β-AgAlO2 by HSE -> aa component of the lattice thermal conductivity tensor at 300 K (phonon Boltzmann equation, DFT-HSE06) 1.97 W/m-K, κph,b (300 K, HSE06 BTE) 2.35 W/m-K, HSE06 κph(300 K) along the crystallographic c axis from the Peierls–Boltzmann equation 2.27 W/m-K, Λ at κ_cum/κL = 0.5 (HSE06 phonon BTE, 300 K) 21.0 nm, isotopically pure mean κL at 300 K (HSE06, BTE) 2.20 W/m-K, HSE06-BTE ratio of four-phonon to total scattering for heat-conducting modes at T = 300 K 27.7 %
Sr2Hf7O16 (space group R-3) by HSE -> aa component of the lattice thermal conductivity tensor at 300 K (phonon Boltzmann equation, DFT-HSE06) 5.35 W/m-K, κph,b (300 K, HSE06 BTE) 5.35 W/m-K, HSE06 κph(300 K) along the crystallographic c axis from the Peierls–Boltzmann equation 6.30 W/m-K, Λ at κ_cum/κL = 0.5 (HSE06 phonon BTE, 300 K) 41.5 nm, isotopically pure mean κL at 300 K (HSE06, BTE) 5.67 W/m-K, HSE06-BTE ratio of four-phonon to total scattering for heat-conducting modes at T = 300 K 4.3 %
Zn2InSbN4 (space group Pmn2_1) by HSE -> aa component of the lattice thermal conductivity tensor at 300 K (phonon Boltzmann equation, DFT-HSE06) 43.75 W/m-K, κph,b (300 K, HSE06 BTE) 35.92 W/m-K, HSE06 κph(300 K) along the crystallographic c axis from the Peierls–Boltzmann equation 42.76 W/m-K, Λ at κ_cum/κL = 0.5 (HSE06 phonon BTE, 300 K) 262.3 nm, isotopically pure mean κL at 300 K (HSE06, BTE) 44.75 W/m-K, Γ_4ph/Γ_total of heat-carrying phonons (HSE06, 300 K) 5.29 %
ZnGaAlO4 (space group Imma) by HSE -> aa component of the lattice thermal conductivity tensor at 300 K (phonon Boltzmann equation, DFT-HSE06) 23.67 W/m-K, κph,b (300 K, HSE06 BTE) 24.40 W/m-K, HSE06 κph(300 K) along the crystallographic c axis from the Peierls–Boltzmann equation 23.00 W/m-K, Λ at κ_cum/κL = 0.5 (HSE06 phonon BTE, 300 K) 129.5 nm, isotopically pure mean κL at 300 K (HSE06, BTE) 24.15 W/m-K, HSE06-BTE ratio of four-phonon to total scattering for heat-conducting modes at T = 300 K 2.6 %
PtSiS (space group Pbca) by HSE -> aa component of the lattice thermal conductivity tensor at 300 K (phonon Boltzmann equation, DFT-HSE06) 35.18 W/m-K, κph,b (300 K, HSE06 BTE) 33.29 W/m-K, HSE06 κph(300 K) along the crystallographic c axis from the Peierls–Boltzmann equation 22.98 W/m-K, Λ at κ_cum/κL = 0.5 (HSE06 phonon BTE, 300 K) 217.4 nm, isotopically pure mean κL at 300 K (HSE06, BTE) 31.20 W/m-K, HSE06-BTE ratio of four-phonon to total scattering for heat-conducting modes at T = 300 K 3.1 %